Calculated properties

GGA-PBE run on MnVSe (F-43m) finished: formation energy from the elements = -0.20 eV/atom
r²SCAN run on La4Lu (Immm) finished: formation energy from the elements = 0.04 eV/atom